First-principles data

Within r²SCAN, tetragonal Cu₃MgCa₂As₄ in P4̄m2 is found to have a unit-cell volume (Z = 1) of 186.7 Å³ and a volume per atom of 18.67 Å³.

rhombohedral Ga₃AlCdMgO₈ in R3m was studied in MACE-MPA-0+D3(BJ) (machine-learned potential), where its unit-cell volume (hexagonal axes, 42 atoms) equals 456.4 Å³ and its volume per atom equals 10.87 Å³.

Within PBE, Ba2FeTaO6 in P4/mmm is found to have a unit-cell volume of 139.0 Å³, a number of formula units Z of 1 and a volume per atom of 13.90 Å³.

orthorhombic Au₂CaSiGe in Fmm2 was studied in PET-OMat-S (machine-learned potential), where its unit-cell volume (20 atoms) equals 405.5 Å³.

trigonal Nb₂SrBa₃O₉ in P3̄m1 was studied in PBE, where its unit-cell volume equals 241.5 Å³ and its number of atoms in the cell equals 15.

orthorhombic NaGe₆ in Cmcm was studied in GFN1-xTB (tight binding) (remark: doubtful: it relaxed to a cell whose proportions differ from the given one's by over 8%), where its unit-cell volume (Z = 4) equals 639.4 Å³.

Within r²SCAN, monoclinic Mo₂VCa₂Rb₃O₁₂ in Cc is found to have a unit-cell volume of 1378 Å³ and a number of formula units Z of 4.

Within PET-MAD-S 1.6 (machine-learned potential), cubic HgInF₃ in Pm3̄m is found to have a unit-cell volume (5 atoms) of 92.81 Å³.

Within PET-OMat-S (machine-learned potential), spinel tricobalt tetrasulfide is found to have a unit-cell volume (56 atoms) of 800.7 Å³.

C18H14FNO3S in P-1 was studied in r2SCAN+rVV10, where its unit-cell volume (Z = 2) equals 756.2 Å³.

tetragonal Tl₈Au in I4/mmm was studied in r²SCAN, where its unit-cell volume equals 521.6 Å³ and its number of atoms in the cell equals 18.

Within r²SCAN, trigonal Os₃W₇B₂C₆ in P3m1 is found to have a unit-cell volume (Z = 1) of 196.2 Å³.

Within SevenNet-0 (machine-learned potential), monoclinic Nb₃TaS₈ in P2/m is found to have a unit-cell volume (12 atoms) of 250.6 Å³ and a volume per atom of 20.88 Å³.

Sc3CO2 in C2/m was studied in r²SCAN, where its unit-cell volume (Z = 4) equals 277.9 Å³ and its volume per atom equals 11.58 Å³.

BaSr2Mn2Si4O14 in C2 was studied in r2SCAN+U, where its unit-cell volume equals 588.8 Å³ and its number of formula units Z equals 2.

Within PBEsol, trigonal Zr₂In₂PbO₄ in P3̄m1 is found to have a unit-cell volume of 186.9 Å³, a number of formula units Z of 1 and a volume per atom of 20.77 Å³.

Within SCAN+rVV10, TaSn2Se4Te2 in P3m1 is found to have a unit-cell volume of 240.7 Å³ and a number of atoms in the cell of 9.

Y3MnAl3Ge2 in P-62m was studied in PBEsol, where its unit-cell volume (Z = 1) equals 171.4 Å³.

monoclinic PtTe₅ in P2/m was studied in HISS, where its unit-cell volume equals 177.5 Å³ and its number of atoms in the cell equals 6.

Within SevenNet-l3i5 (machine-learned potential), orthorhombic NbTiO₄ in Cmmm is found to have a unit-cell volume (Z = 2) of 137.8 Å³.

Within MACE-MPA-0 (machine-learned potential), PtIrAlAs in Pmn21 is found to have a unit-cell volume of 128.3 Å³ and a number of atoms in the cell of 8.

Within r2SCAN+D3(BJ), Cd2Hg2SSe3 in P3m1 is found to have a unit-cell volume of 222.9 Å³, a number of formula units Z of 1 and a volume per atom of 27.86 Å³.

HfRu2Ge in Fm-3m was studied in r²SCAN, where its unit-cell volume equals 239.6 Å³ and its number of formula units Z equals 4.

L12 CuAu₃ was studied in MACE-MPA-0 (machine-learned potential), where its unit-cell volume equals 66.87 Å³ and its number of formula units Z equals 1.